Task: estimate the r2SCAN meta-GGA result for AlVTa6 (Pm-3, cubic).
Answer: volume-normalised absorption cross-section of a small spherical particle in water over 400–700 nm 13 μm²/μm³ and volume-normalised absorption cross-section of a small spherical particle in water over 700–1350 nm 3.4 μm²/μm³

Q: What does r2SCAN meta-GGA give for Al2TaHf3C2 (P3m1, trigonal)?
A: The volume-normalised absorption cross-section of a small spherical particle in water over 400–700 nm is 14 μm²/μm³ and the volume-normalised absorption cross-section of a small spherical particle in water over 700–1350 nm is 6.3 μm²/μm³.

Task: estimate the r2SCAN meta-GGA result for GaEu (C2/m, monoclinic).
Answer: volume-normalised absorption cross-section of a small spherical particle in water over 400–700 nm 21 μm²/μm³ and volume-normalised absorption cross-section of a small spherical particle in water over 700–1350 nm 5.8 μm²/μm³

Task: estimate the r2SCAN meta-GGA result for Al4Y3Si2 (P-62m, hexagonal).
Answer: volume-normalised absorption cross-section of a small spherical particle in water over 400–700 nm 11 μm²/μm³ and volume-normalised absorption cross-section of a small spherical particle in water over 700–1350 nm 3.3 μm²/μm³

Q: What does r2SCAN meta-GGA give for Sn4Ga3MgSr2 (P-4m2, tetragonal)?
A: The volume-normalised absorption cross-section of a small spherical particle in water over 400–700 nm is 11 μm²/μm³ and the volume-normalised absorption cross-section of a small spherical particle in water over 700–1350 nm is 4.7 μm²/μm³.

Q: What does r2SCAN meta-GGA give for SnZn2Pt2RhY3 (Amm2, orthorhombic)?
A: The volume-normalised absorption cross-section of a small spherical particle in water over 400–700 nm is 17 μm²/μm³ and the volume-normalised absorption cross-section of a small spherical particle in water over 700–1350 nm is 7.2 μm²/μm³.

Task: estimate the r2SCAN meta-GGA result for Ni3Ge2 (R-3m).
Answer: volume-normalised absorption cross-section of a small spherical particle in water over 400–700 nm 19 μm²/μm³ and volume-normalised absorption cross-section of a small spherical particle in water over 700–1350 nm 3.4 μm²/μm³

Task: estimate the r2SCAN meta-GGA result for Ga3PtRh2Sc3 (P-62m, hexagonal).
Answer: volume-normalised absorption cross-section of a small spherical particle in water over 400–700 nm 15 μm²/μm³ and volume-normalised absorption cross-section of a small spherical particle in water over 700–1350 nm 6.3 μm²/μm³

Task: estimate the r2SCAN meta-GGA result for ZnPt5Nb (P4/mmm, tetragonal).
Answer: volume-normalised absorption cross-section of a small spherical particle in water over 400–700 nm 6.1 μm²/μm³ and volume-normalised absorption cross-section of a small spherical particle in water over 700–1350 nm 2.4 μm²/μm³

Task: estimate the r²SCAN+rVV10 result for MgLa3N (Pm-3m, cubic).
Answer: volume-normalised absorption cross-section of a small spherical particle in water over 400–700 nm 28 μm²/μm³ and volume-normalised absorption cross-section of a small spherical particle in water over 700–1350 nm 7.4 μm²/μm³

Task: estimate the r2SCAN meta-GGA result for Al9Pt2Sr3 (Immm, orthorhombic).
Answer: volume-normalised absorption cross-section of a small spherical particle in water over 400–700 nm 17 μm²/μm³ and volume-normalised absorption cross-section of a small spherical particle in water over 700–1350 nm 5.9 μm²/μm³

Q: What does r2SCAN meta-GGA give for Al3PdSc3Si2 (P-62m, hexagonal)?
A: The volume-normalised absorption cross-section of a small spherical particle in water over 400–700 nm is 12 μm²/μm³ and the volume-normalised absorption cross-section of a small spherical particle in water over 700–1350 nm is 4.5 μm²/μm³.

Task: estimate the r²SCAN+rVV10 result for ZnLa5Se4 (I4/m, tetragonal).
Answer: volume-normalised absorption cross-section of a small spherical particle in water over 400–700 nm 27 μm²/μm³ and volume-normalised absorption cross-section of a small spherical particle in water over 700–1350 nm 11 μm²/μm³

Task: estimate the r2SCAN meta-GGA result for SnTi4C2S (P-6m2, hexagonal).
Answer: volume-normalised absorption cross-section of a small spherical particle in water over 400–700 nm 15 μm²/μm³ and volume-normalised absorption cross-section of a small spherical particle in water over 700–1350 nm 5.4 μm²/μm³

Task: estimate the r2SCAN meta-GGA result for Ag6La5Ba (Cmmm, orthorhombic).
Answer: volume-normalised absorption cross-section of a small spherical particle in water over 400–700 nm 28 μm²/μm³ and volume-normalised absorption cross-section of a small spherical particle in water over 700–1350 nm 9.1 μm²/μm³

Task: estimate the r2SCAN meta-GGA result for MgYB4 (Pbam, orthorhombic).
Answer: volume-normalised absorption cross-section of a small spherical particle in water over 400–700 nm 18 μm²/μm³ and volume-normalised absorption cross-section of a small spherical particle in water over 700–1350 nm 7.9 μm²/μm³